{"compound": "Zn3SnSe5", "space_group": "Pm", "method": "r2SCAN+rVV10", "magnetic moment per formula unit [μB]": 0.00}
{"compound": "monoclinic Ag3 F8 Ta1", "space_group": "No. 15", "method": "r2SCAN+rVV10", "magnetic moment per formula unit [μB]": 0.00}
{"compound": "BiNiSe", "space_group": "P213", "method": "r2SCAN+rVV10", "magnetic moment per formula unit [μB]": 0.08}
{"compound": "monoclinic Co4 Fe1 Ni8", "space_group": "No. 12", "method": "r2SCAN", "magnetic moment per formula unit [μB]": 15.79}
{"compound": "triclinic Cr7 Ir1 Nb8 O32", "space_group": "No. 2", "method": "r2SCAN+U", "remark": "the magnetic order is undecided", "magnetic moment per formula unit [μB]": 3.00}
{"compound": "orthorhombic Mo1 Nb1 S8 W2", "space_group": "No. 25", "method": "vdW-DF3-opt2", "magnetic moment per formula unit [μB]": 0.00}
{"compound": "tetragonal Ag2 Si2 U1", "space_group": "No. 139", "method": "v2-sregTM", "magnetic moment per formula unit [μB]": 0.00}
{"compound": "Sc3Zr3NiSb2", "space_group": "P-62m", "method": "PBEsol", "magnetic moment per formula unit [μB]": 0.00}
{"compound": "hexagonal B2 Pd3 Y1", "space_group": "No. 191", "method": "PBE", "magnetic moment per formula unit [μB]": 0.00}
{"compound": "antiperovskite Co₃InN", "method": "r2SCAN+rVV10", "magnetic moment per formula unit [μB]": 3.22}
{"compound": "monoclinic Ag1 Mn1 S2", "space_group": "No. 12", "method": "r2SCAN", "magnetic moment per formula unit [μB]": 0.00}
{"compound": "monoclinic Re1 S9 Te1 W4", "space_group": "No. 8", "method": "HSE06+D3(BJ)", "remark": "another spin order may be lower", "magnetic moment per formula unit [μB]": 1.00}
{"compound": "monoclinic Ba16 Mn8 O25", "space_group": "No. 3", "method": "r2SCAN+U", "magnetic moment per formula unit [μB]": 0.00}
{"compound": "rhombohedral Ag3 Co1 F6", "space_group": "No. 148", "method": "PBE+U", "remark": "another spin order may be lower", "magnetic moment per formula unit [μB]": 4.0}
{"compound": "tetragonal Cs3 H5 Pd1", "space_group": "No. 127", "method": "r2SCAN", "magnetic moment per formula unit [μB]": 0.00}
{"compound": "cubic Au2 Cd1 Y1", "space_group": "No. 225", "method": "r2SCAN", "magnetic moment per formula unit [μB]": 0.00}
{"compound": "monoclinic Au1 Ni1 Pb3", "space_group": "No. 11", "method": "r2SCAN", "magnetic moment per formula unit [μB]": 0.00}
{"compound": "rhombohedral Al1 Gd2 Rh3", "space_group": "No. 166", "method": "r2SCAN", "remark": "another spin order may be lower", "magnetic moment per formula unit [μB]": 14.30}
{"compound": "NiPt", "space_group": "P-6m2", "method": "PBEsol", "magnetic moment per formula unit [μB]": 1.07}
{"compound": "tetragonal Mg1 Pt2", "space_group": "No. 141", "method": "r2SCAN", "magnetic moment per formula unit [μB]": 0.00}
{"compound": "CaCdSb2", "space_group": "Pnma", "method": "r2SCAN+rVV10", "magnetic moment per formula unit [μB]": 0.00}
{"compound": "trigonal C1 Ca8 Ni1", "space_group": "No. 164", "method": "r2SCAN", "magnetic moment per formula unit [μB]": 0.00}
{"compound": "double perovskite Ba₂CoWO₆", "method": "PBE", "remark": "other calculations of this phase find no net moment", "magnetic moment per formula unit [μB]": 3.0}
{"compound": "cubic Mo5 O12", "space_group": "No. 198", "method": "HSE06", "magnetic moment per formula unit [μB]": 0.00}